DFT results

Q: What does r2SCAN+rVV10 give for tetragonal Tl4Cu3O4Br2 in P4/mmm?
A: The mass per unit volume is 7.57 g/cm3, the formation energy ΔEcp relative to the most competing phases is 77 meV/atom, the cohesive energy (E_coh) is 3.52 eV/atom and the DOS at EF is 0.11 per eV per atom.

Task: estimate the r2SCAN+rVV10 result for tetragonal Ag2WTe4 in I-42m.
Answer: mass per unit volume 6.92 g/cm3, formation energy ΔEcp relative to the most competing phases 113 meV/atom and cohesive energy (E_coh) 3.51 eV/atom

Q: What does r2SCAN+rVV10 give for cubic Cs2TeAt6 in Fm-3m?
A: The mass per unit volume is 6.43 g/cm3 and the formation energy ΔEcp relative to the most competing phases is -42 meV/atom.

Q: What does DFT (r2SCAN) give for KSiP in P63mc?
A: The mass per unit volume is 2.27 g/cm3, the formation energy ΔEcp relative to the most competing phases is 189 meV/atom and the cohesive energy (E_coh) is 3.29 eV/atom.

Q: What does DFT (r2SCAN) give for Mn4Ni4SnAs3 in P-43m?
A: The mass per unit volume is 7.25 g/cm3, the cohesive energy (E_coh) is 3.97 eV/atom and the DOS at EF is 0.34 per eV per atom.

Q: What does DFT-PBE give for tetragonal silver oxide in I41/amd?
A: The mass per unit volume is 8.19 g/cm3, the formation energy ΔEcp relative to the most competing phases is 73 meV/atom, the cohesive energy (E_coh) is 2.74 eV/atom and the DOS at EF is 0.40 per eV per atom.
As measured, Ag2O (Pn-3m) has a density of 7.14 g/cm³ (298 K) and a cohesive energy of 849.32 kJ/mol (enthalpy of atomisation at 298 K).

Task: estimate the DFT (r2SCAN) result for Ta3W2B4C3 in P-6m2.
Answer: mass per unit volume 13.92 g/cm3, cohesive energy (E_coh) 7.76 eV/atom and DOS at EF 0.22 per eV per atom

Task: estimate the r2SCAN+U result for triclinic lithium nickel oxide in P-1.
Answer: mass per unit volume 4.91 g/cm3 and formation energy ΔEcp relative to the most competing phases 17 meV/atom
Experiment gives LiNiO2 (layered, R-3m) a density of 4.8 g/cm³ (theoretical (crystallographic) density).

Q: What does DFT (r2SCAN) give for tetragonal NbGeSb in P4/nmm?
A: The mass per unit volume is 8.30 g/cm3, the formation energy ΔEcp relative to the most competing phases is -47 meV/atom and the DOS at EF is 0.24 per eV per atom.

Q: What does DFT-PBE give for tetragonal Cs2ZnSb4 in I-42d?
A: The mass per unit volume is 4.95 g/cm3, the formation energy ΔEcp relative to the most competing phases is 49 meV/atom and the cohesive energy (E_coh) is 2.17 eV/atom.

Task: estimate the r2SCAN+U result for orthorhombic FePO3F in Cmc21.
Answer: mass per unit volume 3.57 g/cm3

Task: estimate the DFT (r2SCAN) result for monoclinic Li6O2(O2) in C2/m.
Answer: mass per unit volume 2.11 g/cm3, formation energy ΔEcp relative to the most competing phases 29 meV/atom and cohesive energy (E_coh) 3.85 eV/atom

Q: What does r2SCAN+D4 give for tetragonal bismuth pentafluoride in P4/nbm?
A: The mass per unit volume is 7.69 g/cm3, the formation energy ΔEcp relative to the most competing phases is 236 meV/atom and the DOS at EF is 0.14 per eV per atom.
Experimentally, BiF5 (I4/m) has a density of 5.55 g/cm³ (298 K).

Q: What does r2SCAN+rVV10 give for monoclinic La2CuTcO6 in P21/c?
A: The mass per unit volume is 7.13 g/cm3 and the cohesive energy (E_coh) is 6.27 eV/atom.

Task: estimate the DFT-PBEsol result for rhombohedral BaSnTe2 in R-3m.
Answer: mass per unit volume 5.80 g/cm3

Q: What does DFT-PBE give for orthorhombic vanadium oxyhydroxide in Cmc21?
A: The mass per unit volume is 3.96 g/cm3, the formation energy ΔEcp relative to the most competing phases is 31 meV/atom and the cohesive energy (E_coh) is 5.26 eV/atom.
As measured, VO(OH) (montroseite, Pnma) has a density of 4 g/cm³.

Task: estimate the DFT (r2SCAN) result for WRu2Be in Fm-3m.
Answer: mass per unit volume 12.49 g/cm3, cohesive energy (E_coh) 6.33 eV/atom and DOS at EF 0.10 per eV per atom

Task: estimate the DFT-PBE result for cubic potassium hexahydridoplatinate in Fm-3m.
Answer: mass per unit volume 3.34 g/cm3, formation energy ΔEcp relative to the most competing phases -85 meV/atom and cohesive energy (E_coh) 2.73 eV/atom

Q: What does DFT (r2SCAN) give for NbCuAl in Imma?
A: The mass per unit volume is 7.00 g/cm3, the formation energy ΔEcp relative to the most competing phases is -36 meV/atom, the cohesive energy (E_coh) is 5.00 eV/atom and the DOS at EF is 0.46 per eV per atom.

Task: estimate the r2SCAN+U result for monoclinic LiFe3O5 in P21.
Answer: mass per unit volume 3.59 g/cm3 and formation energy ΔEcp relative to the most competing phases 112 meV/atom

Task: estimate the DFT (r2SCAN) result for orthorhombic Pd3Ga5Si in Imm2.
Answer: mass per unit volume 7.57 g/cm3, formation energy ΔEcp relative to the most competing phases 50 meV/atom, cohesive energy (E_coh) 3.86 eV/atom and DOS at EF 0.31 per eV per atom

Q: What does DFT (r2SCAN) give for rhombohedral KPd2As in R-3m?
A: The mass per unit volume is 5.18 g/cm3, the formation energy ΔEcp relative to the most competing phases is 79 meV/atom, the cohesive energy (E_coh) is 3.35 eV/atom and the DOS at EF is 0.92 per eV per atom.

Task: estimate the r2SCAN+rVV10 result for Li2BaSnSe4 in I-42m.
Answer: mass per unit volume 4.54 g/cm3, formation energy ΔEcp relative to the most competing phases -35 meV/atom and cohesive energy (E_coh) 3.83 eV/atom

Task: estimate the r2SCAN+rVV10 result for Cs4AuBi3 in C2 (no spin).
Answer: mass per unit volume 6.14 g/cm3 and cohesive energy (E_coh) 2.33 eV/atom

Task: estimate the r2SCAN+rVV10 result for monoclinic NbTe2Se in P21/m.
Answer: mass per unit volume 6.70 g/cm3, formation energy ΔEcp relative to the most competing phases 109 meV/atom, cohesive energy (E_coh) 4.13 eV/atom and DOS at EF 0.43 per eV per atom

Q: What does DFT (r2SCAN) give for NaFe2TiO6 in C2?
A: The mass per unit volume is 3.71 g/cm3, the formation energy ΔEcp relative to the most competing phases is 114 meV/atom and the cohesive energy (E_coh) is 5.27 eV/atom.

Task: estimate the vdW-DF-cx result for tetragonal AcSeI in P4/nmm.
Answer: mass per unit volume 6.88 g/cm3 and formation energy ΔEcp relative to the most competing phases 49 meV/atom

Task: estimate the r2SCAN+U result for monoclinic CrSnO4 in C2/m.
Answer: mass per unit volume 5.99 g/cm3 and formation energy ΔEcp relative to the most competing phases 80 meV/atom

Task: estimate the DFT (r2SCAN) result for cubic Ru3Sn7 in Im-3m.
Answer: mass per unit volume 9.08 g/cm3, formation energy ΔEcp relative to the most competing phases -53 meV/atom, cohesive energy (E_coh) 4.34 eV/atom and DOS at EF 0.42 per eV per atom

Task: estimate the DFT (r2SCAN) result for orthorhombic Rb2TcOF4 in Immm.
Answer: mass per unit volume 3.82 g/cm3, formation energy ΔEcp relative to the most competing phases 50 meV/atom and cohesive energy (E_coh) 4.38 eV/atom

Q: What does r2SCAN+rVV10 give for monoclinic TaMoSe4 in Pm?
A: The mass per unit volume is 7.72 g/cm3, the formation energy ΔEcp relative to the most competing phases is 13 meV/atom, the cohesive energy (E_coh) is 5.03 eV/atom and the DOS at EF is 0.45 per eV per atom.

Task: estimate the r2SCAN+U result for triclinic LiCrMo2O8 in P1.
Answer: mass per unit volume 4.89 g/cm3 and formation energy ΔEcp relative to the most competing phases 10 meV/atom